Calculated properties

DFT (r2SCAN) run on SrCoAl4 in Pmma finished: ΔE_hull = 26 meV per atom, E_coh = 3.84 eV per atom, density of states at the Fermi energy = 0.36 per eV per atom, Sommerfeld parameter γ from the bare DOS at EF = 5.04 mJ/(mol K²), density = 3.74 g/cc
DFT (r2SCAN) run on KNb₄O₆ in P4/mmm finished: ΔE_hull = 0.0 meV per atom, E_coh = 6.45 eV per atom, density of states at the Fermi energy = 0.26 per eV per atom, Sommerfeld parameter γ from the bare DOS at EF = 6.8 mJ/(mol K²), density = 5.93 g/cc
DFT (r2SCAN) run on B₂Ba₃Pd₇ in R-3m finished: ΔE_hull = 47 meV per atom, E_coh = 4.47 eV per atom, density of states at the Fermi energy = 0.26 per eV per atom, Sommerfeld parameter γ from the bare DOS at EF = 7.4 mJ/(mol K²), density = 8.70 g/cc
DFT (r2SCAN) run on CMn₂₀Si₁₂ in P2/m finished: ΔE_hull = 3 meV per atom, E_coh = 4.25 eV per atom, density of states at the Fermi energy = 0.44 per eV per atom, Sommerfeld parameter γ from the bare DOS at EF = 34.3 mJ/(mol K²), density = 5.97 g/cc
DFT (r2SCAN) run on AgNbS2 in P63/mmc finished: ΔE_hull = 0.0 meV per atom, E_coh = 4.75 eV per atom, density of states at the Fermi energy = 0.09 per eV per atom, Sommerfeld parameter γ from the bare DOS at EF = 0.80 mJ/(mol K²), density = 5.75 g/cc
DFT (r2SCAN) run on Cu₃HfSe₄ in P-43m finished: ΔE_hull = 74 meV per atom, E_coh = 4.15 eV per atom, density of states at the Fermi energy = 0.96 per eV per atom, Sommerfeld parameter γ from the bare DOS at EF = 18.16 mJ/(mol K²), density = 6.18 g/cc, formation energy E_f calculated with spin–orbit coupling (SOC) = -0.628 eV per atom
DFT (r2SCAN) run on Ga₈La₃Rh₃ in Immm finished: ΔE_hull = 69 meV per atom, E_coh = 4.40 eV per atom, density of states at the Fermi energy = 0.60 per eV per atom, Sommerfeld parameter γ from the bare DOS at EF = 19.7 mJ/(mol K²), density = 7.90 g/cc
DFT (r2SCAN) run on CHfSnTi in P-3m1 finished: ΔE_hull = 20 meV per atom, E_coh = 6.28 eV per atom, density of states at the Fermi energy = 0.47 per eV per atom, Sommerfeld parameter γ from the bare DOS at EF = 4.44 mJ/(mol K²), density = 9.19 g/cc, formation energy E_f calculated with spin–orbit coupling (SOC) = -0.798 eV per atom
r2SCAN+rVV10 run on AsBrCdZn in R3m finished: ΔE_hull = 61 meV per atom, E_coh = 2.34 eV per atom, density of states at the Fermi energy = 0.015 per eV per atom, Sommerfeld parameter γ from the bare DOS at EF = 0.12 mJ/(mol K²), density = 5.12 g/cc
DFT (r2SCAN) run on Sr2Zn5Ga in Cmcm finished: ΔE_hull = 44 meV per atom, E_coh = 2.00 eV per atom, density of states at the Fermi energy = 0.56 per eV per atom, Sommerfeld parameter γ from the bare DOS at EF = 10.48 mJ/(mol K²), density = 5.51 g/cc
DFT (r2SCAN) run on Ba2PdSn6 in P-3m1 finished: ΔE_hull = 51 meV per atom, E_coh = 3.64 eV per atom, density of states at the Fermi energy = 0.36 per eV per atom, Sommerfeld parameter γ from the bare DOS at EF = 7.74 mJ/(mol K²), density = 6.91 g/cc, formation energy E_f calculated with spin–orbit coupling (SOC) = -0.555 eV per atom
DFT (r2SCAN) run on Pd₅Ta in C2/m finished: ΔE_hull = 66 meV per atom, E_coh = 5.08 eV per atom, density of states at the Fermi energy = 0.67 per eV per atom, Sommerfeld parameter γ from the bare DOS at EF = 9.42 mJ/(mol K²), density = 13.05 g/cc, formation energy E_f calculated with spin–orbit coupling (SOC) = -0.334 eV per atom
r2SCAN+rVV10 run on Sr2RhIrSi2 in P-4m2 finished: ΔE_hull = 0.0 meV per atom, E_coh = 5.31 eV per atom, density of states at the Fermi energy = 0.43 per eV per atom, Sommerfeld parameter γ from the bare DOS at EF = 6.12 mJ/(mol K²), density = 6.02 g/cc, formation energy E_f calculated with spin–orbit coupling (SOC) = -0.814 eV per atom
DFT (r2SCAN) run on Ga₂InSr₂ in P4/mbm finished: ΔE_hull = 138 meV per atom, E_coh = 2.78 eV per atom, density of states at the Fermi energy = 0.75 per eV per atom, Sommerfeld parameter γ from the bare DOS at EF = 8.85 mJ/(mol K²), density = 5.05 g/cc
DFT (r2SCAN) run on GeRuTa in P-6m2 finished: ΔE_hull = 84 meV per atom, E_coh = 6.41 eV per atom, density of states at the Fermi energy = 0.46 per eV per atom, Sommerfeld parameter γ from the bare DOS at EF = 3.21 mJ/(mol K²), density = 12.87 g/cc, formation energy E_f calculated with spin–orbit coupling (SOC) = -0.362 eV per atom
DFT (r2SCAN) run on Nb2V3Ir in P63/mmc finished: ΔE_hull = 27 meV per atom, E_coh = 6.04 eV per atom, density of states at the Fermi energy = 0.89 per eV per atom, Sommerfeld parameter γ from the bare DOS at EF = 12.66 mJ/(mol K²), density = 9.67 g/cc, formation energy E_f calculated with spin–orbit coupling (SOC) = -0.383 eV per atom